Q: What does r2SCAN's bands fitted to HSE06's (with spin-orbit coupling) give for SrO2 [Cmce] (temperature: 600, bands: hse06, doping: 21)?
A: The signed HSE06+SOC energy gap of the underlying bands (negative = overlap) is 5.36 eV.

Q: What does r2SCAN's bands fitted to HSE06's (with spin-orbit coupling) give for Sr3Bi2O [Cmcm]?
A: The signed HSE06+SOC energy gap of the underlying bands (negative = overlap) is -2.44 eV.

Task: estimate the r2SCAN's bands fitted to HSE06's (with spin-orbit coupling) result for Ca2FePdH6 [C2/m].
Answer: signed HSE06+SOC energy gap of the underlying bands (negative = overlap) 1.71 eV